First-principles data

Calculations on La2CdIn5 (space group I4/mmm) with DFT (r2SCAN) yield an E above hull of 23 meV atom⁻¹, a cohesive energy of the solid of 3.16 eV/atom, a density of states at the Fermi level of 0.50 per eV per atom, a bare Sommerfeld coefficient of 9.44 mJ/(mol K²) and a D_calc of 7.46 g/cc. Calculations on MgPtCuZn (space group F-43m) with DFT (r2SCAN) yield an E above hull of 61 meV atom⁻¹, a cohesive energy of the solid of 3.65 eV/atom, a density of states at the Fermi level of 0.30 per eV per atom, a bare Sommerfeld coefficient of 2.84 mJ/(mol K²), a D_calc of 10.14 g/cc and a formation energy with SOC of -0.438 eV/atom.